Computed values

Crystal  Space group  System  Functional  Remark  Result
BaFeMo₂O₈  C2/m  -  r²SCAN+U  -  theoretical density 4.15 g/cm3
Al₅As₄Sb  I4̄m2  +1% [001] uniaxial strain  MS1  -  computed energy gap 1.56 eV
Mg₃Au₂Zn  P4/mmm  -  DFT (r2SCAN)  -  principal EFG component Vzz at the Zn site 0.29 ×10²¹ V/m²; (Vxx − Vyy)/Vzz at the Zn site 0.00; Zn quadrupolar coupling magnitude 0.844 MHz; highest nuclear quadrupole resonance frequency of zinc 0.253 MHz
cubic zinc(II) sulfide  -  Re_Zn, 25% Re-doped  TM  doubtful: the moment doesn't fit the electron count, so bands are partly filled on this k-mesh  total magnetization of the cell 0.759 Bohr magnetons; maximum local spin moment 0.419 Bohr magnetons